We ran r2SCAN on K5TaO5 (C2/c) and found that its unit cell volume is 814.9 Å³ and its number of formula units Z is 4.
When Y5RhAu4 (P4/mmm) is calculated with PBEsol, the unit cell volume (Z = 1) is 217.7 Å³.
We ran PBEsol on Ti3Ru4Al (R-3m) and found that its unit cell volume (hexagonal axes) is 333.3 Å³ and its number of formula units Z is 3.
We ran r2SCAN on Mn2FeGe (I-4m2) and found that its unit cell volume (8 atoms) is 103.8 Å³.